compound & symmetry & theory & remark & result & experiment \\
\hline
LiGaSi$_2$As$_4$ & I$\bar{4}$, No. 82 & r2SCAN & - & ρ 4.17 g/cm^3; formation energy ΔE$_{cp}$ relative to the most competing phases 16 meV/atom; cohesive energy E$_c$ 3.48 eV atom⁻¹ & - \\
Ti$_5$ON$_4$ & I4/m, No. 87 & r2SCAN & - & ρ 5.41 g/cm^3; formation energy ΔE$_{cp}$ relative to the most competing phases 15 meV/atom; cohesive energy E$_c$ 6.64 eV atom⁻¹; DOS(E$_F$) 0.37 per eV per atom & - \\
a-Si-Al-O-N (cation ratio Si:Al = 95:5, N/(N+O) = 0.52) & - & r²SCAN+rVV10 & a learned potential made the glass & mass density 2.750 g/cm^3; elastic modulus 165.608 GPa; average cation coordination 3.996; average bond length d$_{avg}$ 1.702 angstrom; formation energy relative to the pure elements -1.882 eV atom⁻¹ & - \\
CoPd2ZrO6 & P-1 & r²SCAN+U & - & ρ 6.93 g/cm^3; formation energy ΔE$_{cp}$ relative to the most competing phases 101 meV/atom & - \\
a-SiYAlO$_x$ (Si:Y:Al = 50:32:18) & - & r²SCAN+rVV10 & a learned potential made the glass & mass density 3.47 g/cm^3 & - \\
NpSbSe & P4/nmm, No. 129 & PBEsol & - & ρ 10.23 g/cm^3; average distance from each atom to its closest neighbor 2.881 angstrom; cell parameter a 4.105 angstrom; unit-cell parameter c 8.439 angstrom; mean distance d$_{avg}$ of the 5 nearest atoms from the Se site 2.934 angstrom & - \\
Sb2C4O5F12 & C2/c & r²SCAN+D4 & - & ρ 3.10 g/cm^3; formation energy ΔE$_{cp}$ relative to the most competing phases 176 meV/atom & - \\
Ca$_3$HfO$_5$ & P$\bar{1}$, No. 2 & r2SCAN & - & ρ 5.28 g/cm^3; formation energy ΔE$_{cp}$ relative to the most competing phases 61 meV/atom; cohesive energy E$_c$ 6.38 eV atom⁻¹ & - \\
a-ZrLuLaHfO$_x$ (Zr:Lu:La:Hf = 64:18:13:5) & - & r²SCAN+rVV10 & a learned potential made the glass & mass density 6.35 g/cm^3 & - \\
CaTh$_2$N$_3$F & R$\bar{3}$m, No. 166 & r²SCAN+rVV10 & - & ρ 8.28 g/cm^3; formation energy ΔE$_{cp}$ relative to the most competing phases 69 meV/atom; cohesive energy E$_c$ 6.60 eV atom⁻¹ & - \\
MnCuO$_2$ & I4$_1$22, No. 98 & r2SCAN & - & ρ 5.546 g/cm^3; average distance from each atom to its closest neighbor 1.934 angstrom; cell parameter a 4.160 angstrom; unit-cell parameter c 10.41 angstrom; avg. distance from Cu to its 4 NNs 2.032 angstrom; avg. distance from Mn to its 4 NNs 1.902 angstrom & MnCuO2 (crednerite, C2/m): density = 5.3 g/cm³ \\
Rb$_3$Mn$_2$Br$_7$ & I4/mmm, No. 139 & r2SCAN & - & ρ 3.89 g/cm^3; formation energy ΔE$_{cp}$ relative to the most competing phases 8 meV/atom; cohesive energy E$_c$ 3.14 eV atom⁻¹ & - \\